Within DFT-HSE06, Cd2GeTe4 (I-4, no. 82) is found to have a conventional cell volume (Z = 2) of 472.7 Å³ and a volume per atom of 33.76 Å³.
Within MACE-MPA-0 (machine-learned potential), W2CGe (P63/mmc, no. 194) is found to have a conventional cell volume of 104.0 Å³ and a number of atoms in the cell of 8.
Pb2GaNbO6 (P4/mmm, no. 123) was studied in DFT-PBEsol, where its conventional cell volume (10 atoms) equals 125.2 Å³.
Within r²SCAN+U+rVV10, ordered Sr0.5Ca0.5FeO2 (P4/mmm, no. 123) is found to have a conventional cell volume of 103.7 Å³, a number of atoms in the cell of 8 and a volume per atom of 12.96 Å³.
Within DFT-r2SCAN, IrNi3Ag4 (R3m, no. 160) (remark: doubtful) is found to have a conventional cell volume (hexagonal axes, 24 atoms) of 346.4 Å³.
Ge3C (P3m1) was studied in PET-OMAD-S (machine-learned potential), where its conventional cell volume (8 atoms) equals 134.5 Å³.
In6AsP2Sb3 (C2/m) was studied in DFT-PBEsol, where its conventional cell volume (24 atoms) equals 580.3 Å³ and its volume per atom equals 24.18 Å³.
Within DFT-PBE, Bi4Ti3O12 (Fmm2, no. 42) is found to have a conventional cell volume of 1040 Å³ and a number of formula units Z of 4.
RuFe (Pm-3m, no. 221) was studied in PET-OMat-S (machine-learned potential), where its conventional cell volume equals 25.91 Å³, its number of formula units Z equals 1 and its volume per atom equals 12.96 Å³.
PtBe (P4/mmm, no. 123) was studied in DFT-r2SCAN, where its conventional cell volume equals 22.74 Å³ and its number of atoms in the cell equals 2.
Within DFT-PBEsol, KGaSe2 (C2/c, no. 15) is found to have a conventional cell volume (16 atoms) of 467.7 Å³.
Within r²SCAN+D4, AlICl2 (C2/m, no. 12) is found to have a conventional cell volume (16 atoms) of 553.6 Å³ and a volume per atom of 34.60 Å³.
BeCd2Te3 (Cc, no. 9) was studied in DFT-PBEsol, where its conventional cell volume equals 706.5 Å³ and its number of atoms in the cell equals 24.
Cs2NiAs2 (Cmcm, no. 63) was studied in DFT-r2SCAN, where its conventional cell volume equals 681.6 Å³, its number of atoms in the cell equals 20 and its volume per atom equals 34.08 Å³.
Within Stillinger-Weber (force field), HgZn3Te4 (P3m1, no. 156) is found to have a conventional cell volume of 237.0 Å³, a number of formula units Z of 1 and a volume per atom of 29.62 Å³.
Within r²SCAN+rVV10, anatase-type TaON is found to have a conventional cell volume (12 atoms) of 155.9 Å³.
Within DFT (LDA), SnPb3Te4 (Pm-3m, no. 221) is found to have a conventional cell volume (Z = 1) of 254.3 Å³ and a volume per atom of 31.79 Å³.
Within DFT-r2SCAN, Nb2RuPt6 (C2/m) is found to have a conventional cell volume (Z = 2) of 278.5 Å³.
ordered CdSe0.75S0.25 (P-43m, no. 215) was studied in DFT-PBE, where its conventional cell volume (8 atoms) equals 231.8 Å³.
Within r²SCAN+rVV10, RbBrF4 (I4/mcm) is found to have a conventional cell volume (Z = 4) of 453.8 Å³.
Within DFT-PBEsol, LiYS2 (P-3m1, no. 164) is found to have a conventional cell volume of 79.83 Å³ and a number of formula units Z of 1.
Within DFT-PBEsol, K2TeIBr3 (Fmm2) is found to have a conventional cell volume of 1034 Å³ and a number of atoms in the cell of 28.
SrY2F8 (C2/m, no. 12) was studied in DFT-r2SCAN, where its conventional cell volume equals 290.3 Å³, its number of formula units Z equals 2 and its volume per atom equals 13.20 Å³.
Within DFT-HSE06, ordered Mg0.5Zn0.5NH2F (P21, no. 4) is found to have a conventional cell volume (20 atoms) of 243.0 Å³ and a volume per atom of 12.15 Å³.
Heusler Co2TiSn (Fm-3m, no. 225) was studied in AM05, where its conventional cell volume (16 atoms) equals 215.7 Å³.
Within DFT-PBEsol, In2Li2SrP2 (R-3m, no. 166) is found to have a conventional cell volume (hexagonal axes, Z = 3) of 442.9 Å³ and a volume per atom of 21.09 Å³.
Within DFT-r2SCAN, Hf22In13Ga7 (I4mm) is found to have a conventional cell volume of 1737 Å³ and a number of formula units Z of 2.
Within DFT-r2SCAN, Ag3Au3TaNbS8 (C222, no. 21) is found to have a conventional cell volume (32 atoms) of 860.5 Å³.
Within DFT-PBEsol, Ir3Pt (I4/mmm, no. 139) is found to have a conventional cell volume of 114.2 Å³ and a number of formula units Z of 2.
Within DFT-HSE06, Cu3P (P6322) is found to have a conventional cell volume of 115.4 Å³ and a number of formula units Z of 2.
SnPbO2 (P4/nmm) was studied in DFT (LDA), where its conventional cell volume equals 146.5 Å³ and its number of atoms in the cell equals 8.
monoclinic Eu2SiO4 was studied in DFT-r2SCAN, where its conventional cell volume equals 386.7 Å³ and its number of atoms in the cell equals 28.